PET-MAD-S 1.6 (machine-learned potential) gives AlBN2 [R3m] a unit-cell volume (hexagonal axes) of 97.98 Å³ and a number of formula units Z of 3.